Within r2SCAN+U, LiMnFeO4 (Imma) is found to have a volume of the unit cell (Z = 4) of 283.1 Å³. Within r²SCAN, triclinic MgAuO₂ (P1̄, #2) is found to have a volume of the unit cell of 99.68 Å³, a number of formula units Z of 2 and a volume per atom of 12.46 Å³. monoclinic Ti₃SiO₈ (C2/m, #12) was studied in GGA-PBEsol, where its volume of the unit cell equals 232.9 Å³ and its number of formula units Z equals 2. Ta2VWRe4 (R-3m) was studied in r²SCAN, where its volume of the unit cell (hexagonal axes, 24 atoms) equals 369.4 Å³. TaPt2Cu (I4/mmm) was studied in GGA-PBEsol, where its volume of the unit cell (8 atoms) equals 116.5 Å³. Within GGA-PBEsol, Ga5N2Sb2As (C2) is found to have a volume of the unit cell of 380.7 Å³ and a number of atoms in the cell of 20. In2ThN2 (P3m1) was studied in r²SCAN, where its volume of the unit cell equals 103.9 Å³ and its number of formula units Z equals 1. cubic caesium zirconium chloride (Fm3̄m, #225) was studied in HSEsol, where its volume of the unit cell (Z = 4) equals 1129 Å³. Within OFR2, L12 Pt₃Cd is found to have a volume of the unit cell (4 atoms) of 63.51 Å³. orthorhombic Sc₂InYN₄ (Cmmm, #65) was studied in rMS-RPBEl, where its volume of the unit cell equals 204.9 Å³, its number of atoms in the cell equals 16 and its volume per atom equals 12.80 Å³. CoPtF6 (R-3) was studied in vdW-DF-C09, where its volume of the unit cell (hexagonal axes) equals 279.1 Å³ and its number of atoms in the cell equals 24. Within PET-OMat-S (machine-learned potential), monoclinic CdHg₃SSe₂Te (Cm, #8) is found to have a volume of the unit cell (16 atoms) of 496.5 Å³. trigonal HfPtVS₆ (P3̄1c, #163) was studied in rev-vdW-DF2, where its volume of the unit cell equals 353.0 Å³ and its number of formula units Z equals 2. monoclinic Cs₆FeNiO₅ (Cm, #8) was studied in PBE+U, where its volume of the unit cell (Z = 2) equals 694.7 Å³. tetragonal Er₂Mg₃Ru (P4/mmm, #123) was studied in r²SCAN, where its volume of the unit cell (Z = 1) equals 138.2 Å³ and its volume per atom equals 23.04 Å³. Within PET-OMat-S (machine-learned potential), AuIn (P63/mmc) is found to have a volume of the unit cell (4 atoms) of 94.24 Å³. Within GGA-PBE, orthorhombic Sr₂PtO₂S₂ (Imm2, #44) is found to have a volume of the unit cell of 269.0 Å³, a number of formula units Z of 2 and a volume per atom of 19.22 Å³. Rh2Ga2Sn (P-3m1) was studied in PET-OMat-S (machine-learned potential), where its volume of the unit cell (5 atoms) equals 88.02 Å³. Within PET-OMat-S (machine-learned potential), BaPd5Ga2 (Immm) is found to have a volume of the unit cell (16 atoms) of 306.2 Å³ and a volume per atom of 19.14 Å³. tetragonal Sc₂RuIr (P4/mmm, #123) was studied in AM05, where its volume of the unit cell (Z = 1) equals 63.97 Å³. Within OFR2, rhombohedral MgHg₄Se₂Te₃ (R3m, #160) is found to have a volume of the unit cell (hexagonal axes) of 961.9 Å³ and a number of atoms in the cell of 30. orthorhombic Cs₂Pd₂CoS₄ (Fmmm, #69) was studied in r²SCAN, where its volume of the unit cell equals 949.5 Å³ and its number of atoms in the cell equals 36. LiSrBi (P4/nmm) was studied in PET-MAD-S 1.6 (machine-learned potential), where its volume of the unit cell (Z = 2) equals 176.3 Å³. Within MS2, delafossite palladium cobalt oxide (R3̄m, #166) is found to have a volume of the unit cell (hexagonal axes, 12 atoms) of 122.5 Å³.